Simulation summary

We ran r2SCAN meta-GGA on BaZn2O3 (Immm) and found that its Cv(50 K) is 28.8 J/(mol K), its Cv(100 K) is 69.0 J/(mol K), its Cv(200 K) is 111.6 J/(mol K), its Cv(298 K) is 129.0 J/(mol K), its Cv(600 K) is 144.0 J/(mol K) and its Cv(1000 K) is 147.6 J/(mol K).

When Ba2Ca(BO3)2 (C2/m) is calculated with r2SCAN meta-GGA, the Cv(50 K) is 43 J/(mol K), the Cv(100 K) is 100 J/(mol K), the Cv(200 K) is 160 J/(mol K), the Cv(298 K) is 191 J/(mol K), the Cv(600 K) is 240 J/(mol K) and the Cv(1000 K) is 260 J/(mol K).

When La2Zr2O7 (C2/m) is calculated with r2SCAN meta-GGA, the Cv(50 K) is 45 J/(mol K), the Cv(100 K) is 109 J/(mol K), the Cv(200 K) is 185 J/(mol K), the Cv(298 K) is 222 J/(mol K), the Cv(600 K) is 258 J/(mol K) and the Cv(1000 K) is 268 J/(mol K).

We ran r2SCAN meta-GGA on triclinic ScSeS (P-1) and found that its Cv(50 K) is 18.9 J/(mol K), its Cv(100 K) is 42.9 J/(mol K), its Cv(200 K) is 63.0 J/(mol K), its Cv(298 K) is 69.0 J/(mol K), its Cv(600 K) is 73.2 J/(mol K) and its Cv(1000 K) is 74.4 J/(mol K).

We ran r2SCAN meta-GGA on orthorhombic lithium superoxide (LiO2) (Pbca) and found that its Cv(50 K) is 9.9 J/(mol K), its Cv(100 K) is 29.1 J/(mol K), its Cv(200 K) is 50.1 J/(mol K), its Cv(298 K) is 58.8 J/(mol K), its Cv(600 K) is 68.4 J/(mol K) and its Cv(1000 K) is 72.3 J/(mol K).

We ran r2SCAN meta-GGA on monoclinic Cu2(AsO4)Cl (P2_1/m) and found that its Cv(50 K) is 32.0 J/(mol K), its Cv(100 K) is 78.4 J/(mol K), its Cv(200 K) is 130.4 J/(mol K), its Cv(298 K) is 156.0 J/(mol K), its Cv(600 K) is 184.8 J/(mol K) and its Cv(1000 K) is 193.6 J/(mol K).

When cubic Co3InN (Pm-3m) is calculated with r2SCAN meta-GGA, the Cv(50 K) is 19.5 J/(mol K), the Cv(100 K) is 59.0 J/(mol K), the Cv(200 K) is 93.5 J/(mol K), the Cv(298 K) is 107.0 J/(mol K), the Cv(600 K) is 119.5 J/(mol K) and the Cv(1000 K) is 123.0 J/(mol K).

We ran r2SCAN meta-GGA on monoclinic Gd2SCl4 (C2/c) and found that its Cv(50 K) is 57.4 J/(mol K), its Cv(100 K) is 114.8 J/(mol K), its Cv(200 K) is 154.0 J/(mol K), its Cv(298 K) is 164.5 J/(mol K), its Cv(600 K) is 172.2 J/(mol K) and its Cv(1000 K) is 173.6 J/(mol K).

When monoclinic Na2PdP2O7 (C2/c) is calculated with r2SCAN meta-GGA, the Cv(50 K) is 35 J/(mol K), the Cv(100 K) is 90 J/(mol K), the Cv(200 K) is 162 J/(mol K), the Cv(298 K) is 204 J/(mol K), the Cv(600 K) is 262 J/(mol K) and the Cv(1000 K) is 284 J/(mol K).

When tetragonal HfZr3O8 (I-42m) is calculated with r2SCAN meta-GGA, the Cv(50 K) is 34 J/(mol K), the Cv(100 K) is 91 J/(mol K), the Cv(200 K) is 178 J/(mol K), the Cv(298 K) is 227 J/(mol K), the Cv(600 K) is 276 J/(mol K) and the Cv(1000 K) is 290 J/(mol K).

We ran r2SCAN+U on trigonal CdCo2F6 (P-31m) and found that its Cv(50 K) is 38.7 J/(mol K), its Cv(100 K) is 97.2 J/(mol K), its Cv(200 K) is 167.4 J/(mol K), its Cv(298 K) is 194.4 J/(mol K), its Cv(600 K) is 216.0 J/(mol K) and its Cv(1000 K) is 221.4 J/(mol K).

When monoclinic C8H6Br2Cl2CuN4 (P2_1/c) is calculated with r2SCAN+rVV10, the Cv(50 K) is 90 J/(mol K), the Cv(100 K) is 152 J/(mol K), the Cv(200 K) is 221 J/(mol K), the Cv(298 K) is 276 J/(mol K), the Cv(600 K) is 402 J/(mol K) and the Cv(1000 K) is 478 J/(mol K).

We ran r2SCAN+rVV10 on monoclinic SrNi(CN)4·5H2O (C2/m) and found that its Cv(50 K) is 85 J/(mol K), its Cv(100 K) is 180 J/(mol K), its Cv(200 K) is 302 J/(mol K), its Cv(298 K) is 370 J/(mol K), its Cv(600 K) is 455 J/(mol K) and its Cv(1000 K) is 510 J/(mol K).

When PtP2O7 (P21/c) is calculated with r2SCAN meta-GGA, the Cv(50 K) is 20 J/(mol K), the Cv(100 K) is 56 J/(mol K), the Cv(200 K) is 115 J/(mol K), the Cv(298 K) is 154 J/(mol K), the Cv(600 K) is 212 J/(mol K) and the Cv(1000 K) is 234 J/(mol K).

When cubic Co5FeS8 (F-43m) is calculated with r2SCAN meta-GGA, the Cv(50 K) is 34 J/(mol K), the Cv(100 K) is 127 J/(mol K), the Cv(200 K) is 255 J/(mol K), the Cv(298 K) is 301 J/(mol K), the Cv(600 K) is 336 J/(mol K) and the Cv(1000 K) is 344 J/(mol K).

When Ca4SnTe5 (I4/mmm) is calculated with r2SCAN+rVV10, the Cv(50 K) is 118 J/(mol K), the Cv(100 K) is 196 J/(mol K), the Cv(200 K) is 233 J/(mol K), the Cv(298 K) is 242 J/(mol K), the Cv(600 K) is 248 J/(mol K) and the Cv(1000 K) is 249 J/(mol K).